Calculations on monoclinic VPaRbO5 (#15) with r2SCAN meta-GGA yield a T_C of 28 K, a mean-field critical temperature of 38 K, a Curie–Weiss temperature of 38 K, an energy width of the spin-wave spectrum of 34 meV, a D_sw of 91 meV Å² and an exchange stiffness A of 0.27 pJ/m.

Calculations on K5UBr8 (I-4) with r2SCAN+U shifted to the HSE06 gap yield a n(0) of 1.74, a high-frequency dielectric constant ε_∞ of 3.04, a refractive index at 589 nm of 1.77, a birefringence Δn at long wavelengths of 0.007, a Δn at 589 nm of 0.010 and an Abbe number of 32.

With HSE06 hybrid DFT, we obtain for the C_Sb defect in trigonal SmLi3Sb2 (#164) (remark: 4f levels left out) an acceptor ionization energy (0/-) of 0.00 eV and an acceptor level (0/-) below E_c of 0.07 eV.

With AM05, we obtain for tetragonal Co8Ir (#139) a DOS within ~0.2 eV of E_F of 1.203 states/eV per atom, an electron spin polarization in an energy window around E_F of -53.19 % and a maximum atom-resolved spin moment of 1.727 Bohr magnetons.